Calculated properties

[r2SCAN0] orthorhombic Ga₂(SO₄)F₄ (space group I222): unit cell volume (Z = 2) = 235.6 Å³, volume per atom = 10.71 Å³
[PBEsol] Sr2SnTiO6 (space group P4/mmm): cell volume = 126.2 Å³, number of atoms in the cell = 10
[PBEsol] tetragonal WRuCo₂ (space group P4/mmm): unit cell volume (4 atoms) = 48.57 Å³, volume per atom = 12.14 Å³
[MACE-MPA-0 (machine-learned potential)] orthorhombic MoPd₂Cu (space group Fmmm): cell volume (Z = 4) = 231.7 Å³
[PBEsol] monoclinic Nb₄VC₅ (space group C2/m): unit cell volume = 212.2 Å³, number of atoms in the cell = 20, volume per atom = 10.61 Å³
[MACE-MPA-0 (machine-learned potential)] V3NiGe2Si2 (space group Pmm2): volume of the conventional unit cell = 108.2 Å³, number of atoms in the cell = 8
[PBEsol] hexagonal MoB₃ (space group P-6m2): unit-cell volume = 34.36 Å³, number of atoms in the cell = 4
[MACE-MPA-0 (machine-learned potential)] cubic Na₂CdSi (space group F-43m): conventional cell volume = 331.6 Å³, number of atoms in the cell = 16